Computed values

Crystal	Space group	Functional	Result
Zr2Se3	C2/m, no. 12	r2SCAN	C46 14.9 GPa
BiN3S4Cl4	P-1, no. 2	r2SCAN+rVV10	C45 0.0 GPa; C46 -0.6 GPa; C56 -1.3 GPa
Al3MnHf3Si2	P-62m, no. 189	r2SCAN	C11 231 GPa; C12 76.6 GPa; C13 92.4 GPa; C33 243 GPa; C44 122 GPa
AlCuLa2S5	Cmc2_1, no. 36	r2SCAN	C44 29.2 GPa; C55 49.1 GPa; C66 46.6 GPa
SnInLa2	Amm2, no. 38	r2SCAN	C44 23.6 GPa; C55 20.5 GPa; C66 57.3 GPa
FeCo2	I4/mmm	r2SCAN	C11 307 GPa; C12 145 GPa; C13 146 GPa; C33 311 GPa; C44 156 GPa; C66 155 GPa
Al2Si2O7	C2/c, no. 15	r2SCAN	C11 173 GPa; C12 83.2 GPa; C13 91.1 GPa; C22 320 GPa; C23 118 GPa; C33 310 GPa
InMnO3	P-1, no. 2	r2SCAN+U	C45 -1.0 GPa; C46 -10.5 GPa; C56 -0.3 GPa
MgWO6Te	R3, no. 146	r2SCAN+rVV10	C11 138 GPa; C12 34.1 GPa; C13 13.3 GPa; C33 64.0 GPa; C44 20.1 GPa; C14 1.2 GPa
Mg2HfIn4	Cmmm	r2SCAN	C11 87.0 GPa; C12 53.3 GPa; C13 41.0 GPa; C22 109 GPa; C23 34.0 GPa; C33 94.4 GPa
K3NpO6H2	Pccn, no. 56	r2SCAN	C11 67.8 GPa; C12 24.3 GPa; C13 16.7 GPa; C22 74.8 GPa; C23 19.2 GPa; C33 60.7 GPa
In3ScS6	P2_1/m, no. 11	r2SCAN	C46 5.5 GPa
Ag5SF2	Cm, no. 8	r2SCAN	C46 -0.5 GPa
OsTb2B6	Pbam, no. 55	r2SCAN	C11 459 GPa; C12 61.1 GPa; C13 118 GPa; C22 497 GPa; C23 97.5 GPa; C33 440 GPa
ZnCs2H4	Pnma, no. 62	r2SCAN	C11 21.6 GPa; C12 8.8 GPa; C13 9.9 GPa; C22 29.7 GPa; C23 9.1 GPa; C33 26.7 GPa
ZnCa3Sr	Cm, no. 8	r2SCAN	C11 30.3 GPa; C12 13.8 GPa; C13 14.0 GPa; C22 31.6 GPa; C23 13.8 GPa; C33 28.7 GPa
C18H22N2O6	C2, no. 5	r2SCAN+rVV10	C46 -0.8 GPa
Sc4SiAsSe2	P2/m, no. 10	r2SCAN	C44 68.3 GPa; C55 67.5 GPa; C66 56.7 GPa; C15 -14.5 GPa; C25 15.1 GPa; C35 0.2 GPa
Ba2ScInTe5	Cmc21	r2SCAN+rVV10	C11 70.5 GPa; C12 18.7 GPa; C13 26.7 GPa; C22 46.4 GPa; C23 23.8 GPa; C33 50.6 GPa
Co2Dy3Ge4	C2/m, no. 12	r2SCAN	C46 8.9 GPa
GaMn4SiC2	P-6m2, no. 187	r2SCAN	C11 284 GPa; C12 128 GPa; C13 111 GPa; C33 320 GPa; C44 85.5 GPa
Li3TaS4	P-43m	r2SCAN+rVV10	C11 34.4 GPa; C12 1.3 GPa; C44 3.6 GPa
RuMgLa	Cmce, no. 64	r2SCAN	C44 30.5 GPa; C55 33.3 GPa; C66 28.0 GPa
SrZnAl	C2/m	r2SCAN	C44 30.9 GPa; C55 20.6 GPa; C66 35.6 GPa; C15 -6.7 GPa; C25 12.3 GPa; C35 -12.9 GPa
Pt3PdY4	Pm, no. 6	r2SCAN	C46 -0.3 GPa
Pt4Ni4V	I4/mmm, no. 139	r2SCAN	C11 386 GPa; C12 152 GPa; C13 193 GPa; C33 329 GPa; C44 139 GPa; C66 74.8 GPa
YAsP4	P2_1/m, no. 11	r2SCAN	C44 41.1 GPa; C55 43.2 GPa; C66 41.4 GPa; C15 -14.6 GPa; C25 2.9 GPa; C35 -12.6 GPa
MgSc2GeC	P4/mmm, no. 123	r2SCAN	C11 248 GPa; C12 34.8 GPa; C13 37.9 GPa; C33 215 GPa; C44 82.4 GPa; C66 89.2 GPa
Sc2Rh4ZnSn	R-3m	r2SCAN	C11 290 GPa; C12 117 GPa; C13 111 GPa; C33 295 GPa; C44 77.6 GPa; C14 -9.2 GPa
Ga5P3Se2S	Pmm2	r2SCAN	C44 38.7 GPa; C55 50.5 GPa; C66 18.6 GPa
TaAlO4	P2_1/c, no. 14	r2SCAN	C46 -34.5 GPa
AgMg2Sc	Cmcm, no. 63	r2SCAN	C11 64.0 GPa; C12 46.6 GPa; C13 57.7 GPa; C22 91.8 GPa; C23 46.2 GPa; C33 79.1 GPa